Computed values

Task: estimate the HSE06 hybrid DFT result for orthorhombic Cd4 S3 Se2 Sn1 (No. 44).
Answer: unit cell volume (Z = 2) 443.0 Å³

Task: estimate the MS2 result for ZrAu2 (I4/mmm).
Answer: unit cell volume 110.0 Å³ and number of atoms in the cell 6

Task: estimate the r2SCAN+rVV10 result for triclinic MgSn2F10·2H2O (No. 2).
Answer: unit-cell volume (19 atoms) 204.8 Å³

Task: estimate the GGA-PBEsol result for Rb (I4/mmm).
Answer: unit cell volume 172.0 Å³ and number of atoms in the cell 2